formula	symmetry	theory	remark	result
rhombohedral Co3Al3Si (cobalt aluminum silicide)	R-3m	HISS	-	total spin moment 1.64 μB/formula unit
cubic Tm6AuSiN2	Fm-3m	r2SCAN	4f moments left out	magnetic moment 0.00 μB per formula unit
tetragonal BaAg2CuF8 (barium silver copper fluoride)	I-4	r2SCAN	-	total spin moment 0.93 μB/formula unit
trigonal RbYPuCl6 (rubidium yttrium plutonium chloride)	P-31c	r2SCAN+rVV10	-	net moment 6.00 μB/formula unit
rhombohedral CoAl2B6 (cobalt aluminum boride)	R-3m	LDA	not the ground state	net magnetic moment per f.u. 1.46 μB
monoclinic HgFeCl14 (mercury iron chloride)	C2	r2SCAN+rVV10	-	total spin moment 0.00 μB/formula unit
tetragonal Zr2VB2 (zirconium vanadium boride)	P4/mbm	r2SCAN	-	net moment per formula unit 0.00 μB
rhombohedral thorium monocarbide (ThC)	R3m	r2SCAN	-	net magnetic moment 0.00 μB/formula unit